Calculations on Ca3Ir4Ga4 [I-43m] with r²SCAN yield a volume of 20 Å³/atom.

Calculations on selenium [P4_2/mnm, No. 136] (under 4 GPa) with HSE06+D3(BJ) yield a theoretical band gap of 0.0 eV. Measurements on Se (hexagonal (grey, metallic), P3121) at ambient pressure find a band gap of 1.79 eV (300 K).

Calculations on CrAsSe3 [Pnma, No. 62] with r2SCAN+rVV10 yield a mean Bader charge (Cr) of 1.24 e, a mean Bader charge (As) of 0.60 e and a mean Bader charge (Se) of -0.61 e.

Calculations on Th4P3N2 [C2/m, No. 12] with r²SCAN yield a volume of 22 Å³/atom.

Calculations on holes in HfNCl [R-3m] with HSE06+SOC yield a Seebeck coefficient at 300 K (doping 1e+18 per cm³) of 500 μV/K, a Seebeck coefficient at 300 K (doping 1e+19 per cm³) of 305 μV/K, a Seebeck coefficient at 300 K (doping 1e+20 per cm³) of 129 μV/K and a Seebeck coefficient at 300 K (doping 1e+21 per cm³) of 31 μV/K.

With r2SCAN with HSE06 band edges, we obtain for F incorporated on the O sublattice (FO) in Ba2HfO4 [I4/mmm, No. 139] (Wyckoff site 4e at 0, 0, 0.16, growth conditions giving the lowest defect formation energy) a formation energy with Fermi level in mid gap of -1.10 eV.

With r2SCAN+U, we obtain for Al2VO5 [Cmcm, No. 63] a density of 3.82 g/cm³ and an energy above competing phases of 41 meV/atom.

Calculations on Y2C3N6 [C2/m, No. 12] (+2.4% biaxial (001) strain at constant perpendicular cell length) with N12 yield a mean electronic relative permittivity of 4.305 and a long-wavelength refractive index (mean over directions) of 2.075.

With r2SCAN+rVV10, we obtain for Ni2PtS6 [C2/m, No. 12] an electron effective mass of 0.62 m_e.

Calculations on C16H16CoN2O4 [P-1] with r2SCAN+rVV10 yield a volume of 9 Å³/atom.

Calculations on TaZr4TiN6 [P4mm, No. 99] with PBEsol yield an elastic constant C33 of 599.9 GPa, an elastic constant C44 of 116.6 GPa, a Poisson's ratio (Hill average) of 0.261, a longitudinal speed of sound in a polycrystal of 7.692 km/s, a transverse speed of sound in a polycrystal of 4.372 km/s and an elastic Debye temperature of 646.9 K.

Calculations on meyerhofferite (CaB3O3(OH)5·H2O) with r2SCAN+rVV10 yield an energy above hull of 2 meV/atom, a cohesive energy of 5.11 eV/atom and a density of 2.22 g/cm³. In the lab, it shows a density of 2.12 g/cm³ (meyerhofferite, measured specific gravity).

Calculations on Y3Co7Ni2 [R-3m] with r²SCAN yield an electrons per atom (filled shells, Y 4d) of 2.4, a band centre from the Fermi level (filled shells, Y 4d) of -2.53 eV, an electrons per atom (filled shells, Co 3d) of 7.8, a band centre from the Fermi level (filled shells, Co 3d) of -2.48 eV, an electrons per atom (filled shells, Ni 3d) of 8.8 and a band centre from the Fermi level (filled shells, Ni 3d) of -2.00 eV.

With r2SCAN with hybrid band edges, we obtain for a Ba0.8Ta0.2O1.3/GaN gate stack (remark: a learned potential made the glass) a hole barrier of 0.188 eV.

Calculations on hole carriers in Ag2HgSiS4 [Pmn2_1, No. 31] with r2SCAN+SOC (remark: The undoped crystal's own electrons and holes change the coefficient by 10 μV/K or more up to 10¹⁸ per cm³ at 900 K, and the second set's often at heavier doping and lower temperature too. Those values hang on the gap, and on giving electrons and holes the same relaxation time. r2SCAN usually makes a gap too narrow. HSE06 gives these bands a gap of 1.65 eV) yield a highest power factor over relaxation time (with a coefficient of at least 100 microvolt per K, 300 K) of 4.8 ×10¹⁰ W/(m K² s).

With r²SCAN, we obtain for Li8Sm7Ge10 [Cmmm, No. 65] a unscreened plasma energy of free electrons of 1.96 eV, a least unscreened plasma energy over polarisations of 1.18 eV, a lowest plasmon of 14.69 eV, a sunlight absorbed by an opaque piece of 53 %, a daylight through a 10 nm film of 25 % and a width of hyperbolic range of 0.00 eV.

With HSE06, we obtain for CdZn3Se4 [Pmm2] a volume of 25 Å³/atom.

With HSE06, we obtain for CuPtSbS3 [P212121] a theoretical least direct gap of 1.64 eV, a density of 6.51 g/cm³ and an energy above competing phases of -23 meV/atom.

Calculations on a LaRh2(110) [Fd-3m]/CdSe(110) [F-43m] stack with r2SCAN+rVV10 yield a shortest distance across of 2.54 Å and an interface dipole of -1.35 eV.

Calculations on Nb6MnSn [Pm-3, No. 200] with r²SCAN yield a mean Bader basin volume (Nb) of 17.6 Å³, a mean Bader basin volume (Mn) of 16.1 Å³ and a mean Bader basin volume (Sn) of 22.2 Å³.

With r2SCAN+rVV10, we obtain for Pmc21 AlGaN2(100) [wurtzite (11-20)] on Fd-3m Si(110), fit 2 a work of separation of 2.08 J/m², a shortest distance across of 1.80 Å and an interface dipole of -0.918 eV.

Calculations on Ca2Rh5GaSi2 [P4/mbm] with r²SCAN (remark: metallic, and in good metals electrons carry most of the heat) yield a bulk over shear modulus of 2.46, a longitudinal sound speed of 5.45 km/s, a transverse sound speed of 2.80 km/s, a mean sound speed of 3.14 km/s, a Debye temperature of 372 K and a minimum lattice thermal conductivity of 0.98 W/(m K).

Calculations on an InGaP2(112) [P-4m2] [zincblende (110)]/CuInS2(110) [I-42d] stack, coincidence cell 2 with r2SCAN+rVV10 yield a work of separation of 1.55 J/m², a shortest distance across of 2.23 Å and an interface dipole of -0.145 eV.

Calculations on YMg2Ga3 [P-3m1] with r²SCAN yield a colour CIELAB (L*) of 84, a colour CIELAB (a*) of 2, a colour CIELAB (b*) of -3 and a colour CIELAB (C*) of 4.